DFT results

According to r²SCAN, the lanthanum yttrium carbide LaYC₃ (space group I2₁3) has a volume of the unit cell (40 atoms) of 624.0 Å³ and a volume per atom of 15.60 Å³.
At the r²SCAN level, TaRuIrAl (space group Pmmm) shows a cell volume of 59.21 Å³, a number of atoms in the cell of 4 and a volume per atom of 14.80 Å³.